DFT results

crystal	symmetry	theory	remark	result
chromium diphosphide (CrP2)	P6/mmm	RPBE	not the ground state	net moment 2.19 μB/formula unit
LuV4Si2	P4_2/mnm	PBE	-	net magnetic moment 0.00 μB/formula unit
GeSb2Te	R3m	r2SCAN	-	net moment per formula unit 0.00 μB
Ni2PdCu	P4/mmm	r2SCAN	-	total spin moment 1.58 μB per formula unit
SrLaCuGaO5	Cc	r2SCAN+rVV10	-	total magnetic moment per formula unit 0.00 μB
CsCl-type yttrium antimonide	Pm-3m	r2SCAN+rVV10	-	net moment 0.00 μB/formula unit
sodium nickel fluoride (NaNiF3)	Pm-3m	r2SCAN+U	-	net magnetic moment 0.00 μB per formula unit
La3BeCrS7	P6_3	r2SCAN	-	total spin moment 0.00 μB per formula unit
Be3BN3	P6_3/m	r2SCAN	-	total spin moment 0.00 μB per formula unit
Ti3Ag2Al	P4/mmm	r2SCAN+rVV10	another spin order may be lower	net moment per formula unit 2.76 μB
Ba2Co2OSe2F2	I4/mmm	r2SCAN+SOC	another spin order may be lower	net magnetic moment 5.99 μB per formula unit
Sc7Si2Te2	Imm2	r2SCAN	-	total magnetic moment 0.00 μB/formula unit
Ti2Rh2CoCuAl2	P-4m2	LDA	other calculations of this phase find no net moment	total spin moment 0.91 μB/formula unit
CuIrAsO6	P-31c	r2SCAN	-	net magnetic moment 3.00 μB per formula unit
stannous bromide (SnBr2)	Pnnm	r2SCAN	-	total spin moment per formula unit 0.00 μB
K2AgAu	Pmma	r2SCAN+rVV10	-	magnetic moment 0.00 μB per formula unit
LaRu2C2	I4/mmm	r2SCAN	-	net moment m per formula unit 0.00 μB
manganese antimonide (MnSb)	P6_3/mmc	PBEsol	-	total spin moment 2.85 μB/formula unit
Mg2RuH4	Cmcm	r2SCAN+rVV10	-	net moment 0.00 μB/formula unit
titanium dibromide (TiBr2)	P-3m1	PBE+D3(BJ)	-	net magnetic moment 0.31 μB per formula unit
A15 Nb3Ir	-	BEEF-vdW	-	total magnetic moment per formula unit 0.00 μB
Fe3PtPd2	P4/mmm	PBEsol	-	magnetic moment per formula unit 9.91 μB
FeCoSn3Si	C2	PBEsol	another spin order may be lower	magnetic moment 0.60 μB/formula unit
pyrite-type magnesium ditelluride	-	HSEsol	-	net moment m per formula unit 0.00 μB
BaCo2F6	Pmmn	r2SCAN	-	net magnetic moment 0.00 μB per formula unit
Tl3BrCl2	P-3m1	r2SCAN+rVV10	-	total magnetic moment 0.00 μB per formula unit
Co4PtP	P3m1	r2SCAN	-	magnetic moment 6.73 μB/formula unit
copper germanium telluride (Cu2GeTe3)	Imm2	r2SCAN+rVV10	-	magnetic moment 0.00 μB per formula unit
Rb3NiO2(O2)2	P-1	r2SCAN+U	-	net magnetic moment 0.00 μB per formula unit
dicobalt boride (Co2B)	I4/mcm	PBE	-	net magnetic moment 2.14 μB/formula unit
MnCoCd2	P4/mmm	PBEsol+SOC	another spin order may be lower	total magnetic moment 4.88 μB per formula unit
GaNb4S8	F-43m	vdW-DF3-opt2	-	magnetic moment 0.00 μB per formula unit